Calculated properties

Within r2SCAN, ZnS (zinc sulfide) (P3m1) is found to have a mean onsite force constant of the zinc atoms of 112 N/m and a mean onsite force constant of the sulfur atoms of 158 N/m.
Within r²SCAN+rVV10, CdIn4I6 (P4/mnc) is found to have a mean onsite force constant of the cadmium atoms of 56 N/m, a mean onsite force constant of the indium atoms of 16 N/m and a mean onsite force constant of the iodine atoms of 38 N/m.